First-principles data

Task: estimate the HSE result for orthorhombic Au₃Cs₃Sb₂ (Cmce, #64).
Answer: calculated band gap 1.74 eV

Q: What does rev-vdW-DF2 give for rhombohedral AlBNAs (R3m, #160) (at 6 gigapascals)?
A: The calculated band gap is 0.22 eV.